Simulation summary

InPtRu2 (I4/mmm); DFT (PBEsol) (remark: doubtful); unscreened plasma frequency along c: 4.263 eV
AlVSc2N (P4/mmm); DFT (PBEsol); unscreened plasma frequency along c: 3.244 eV; ⟨ρλ⟩ (orientational average): 17.36 10⁻¹⁶ Ω m²; in-plane ρλ product: 19.45 10⁻¹⁶ Ω m²; ρλ product along [001]: 14.30 10⁻¹⁶ Ω m²; ν (Hill average): 0.222; polycrystalline longitudinal sound velocity: 8.029 km s⁻¹